Computed values

With r2SCAN+rVV10, we obtain for SrGa2Se2S2 [Cccm] (at 600 K) a heat-carrier mean free path (median) of 15 nm, a median group velocity v$_g$ of the heat carriers of 2.1 km s⁻¹ and a median lifetime of heat-carrying phonons of 7.3 ps. With r2SCAN, we obtain for IrMgNiZr [F$\bar{4}$3m, no. 216] a minimum optical phonon frequency ω$_{min}$ at the Γ point (imaginary modes negative) of 135.6 cm⁻¹. With r2SCAN, we obtain for AlCu$_2$InSe$_4$ [I$\bar{4}$2m, no. 121] a G-modulus of 27.0 GPa, a modulus of elasticity of 71.4 GPa, a Poisson ratio of 0.32, a ρ$_{calc}$ of 5.28 g cm⁻³, a K of 66.9 GPa and a universal anisotropic index of 0.88. Calculations on MgSe$_4$SnZn [I$\bar{4}$, no. 82] with r2SCAN+rVV10 yield an average Mg vibrational frequency ω$_{av}$ of 245 cm⁻¹, an average Zn vibrational frequency ω$_{av}$ of 142 cm⁻¹, an average Sn vibrational frequency ω$_{av}$ of 146 cm⁻¹ and an average Se vibrational frequency ω$_{av}$ of 142 cm⁻¹.